First-principles data

Na2CuP (No. 63) by r2SCAN+rVV10 → total magnetic moment per atom 0.00 μB per atom
La12Mn5C15 (No. 189) by r²SCAN → total magnetic moment per atom 0.00 μB per atom
ZrNiRhIr (Pmmm) by r²SCAN → total magnetic moment per atom 0.14 μB per atom
Cu3Al13O26H10 (No. 166) by r²SCAN → total magnetic moment per atom 0.00 μB per atom
CeBiTe (No. 129), (100) in-plane biaxial strain of -4.5% by BEEF-vdW → total magnetic moment per atom 0.26 μB per atom
Li2AgSiO4 (No. 84) by r²SCAN → total magnetic moment per atom 0.00 μB per atom
(010)-oriented MnRh6Al5 surface (No. 65), thickness t = 12.6 Å by HSE12s → total magnetic moment per atom 0.43 μB per atom
MoAlF6 (No. 225) by r²SCAN → total magnetic moment per atom 0.38 μB per atom
Ta3O4N (No. 12) by r²SCAN → total magnetic moment per atom 0.12 μB per atom
FeB4 (iron tetraboride) (No. 58) by r²SCAN → total magnetic moment per atom 0.04 μB per atom
RuSeF (No. 156) by rVV10 → total magnetic moment per atom 0.33 μB per atom
ilmenite-type magnesium metagermanate (No. 148) by HSE → total magnetic moment per atom 0.00 μB per atom
Fr2KCuF6 (Fm-3m) by r²SCAN → total magnetic moment per atom 0.00 μB per atom
Mn2Pd8S (No. 123) by r²SCAN → total magnetic moment per atom 0.83 μB per atom
CoMoN2 (No. 194), in the unit cell of CdMoN2 by WC → total magnetic moment per atom 0.72 μB per atom
NaUF6 (Fm-3m) by r2SCAN+U → total magnetic moment per atom 0.12 μB per atom
MgLa2IrO6 (P21/c), (010) surface, 11.2 Å film by HISS → total magnetic moment per atom 0.10 μB per atom
Cs2NiMoSe4 (No. 70) by r2SCAN+rVV10 → total magnetic moment per atom 0.00 μB per atom
MnAl (Pm-3m) by LDA (VWN) → total magnetic moment per atom 0.96 μB per atom
Rb3Ce3YS8 (No. 166) by r2SCAN+rVV10 → total magnetic moment per atom 0.13 μB per atom
Ni2Cu3 (No. 71) by AM05+SOC → total magnetic moment per atom 0.07 μB per atom
Mg2ZnCo2O5 (No. 44) by r2SCAN+rVV10 → total magnetic moment per atom 0.60 μB per atom
VCo3Al2 (No. 123), +1.2% uniaxial strain parallel to [001] by LDA (VWN) → total magnetic moment per atom 0.23 μB per atom
C14H14CuN4O6 (P-1) by r2SCAN+rVV10 → total magnetic moment per atom 0.03 μB per atom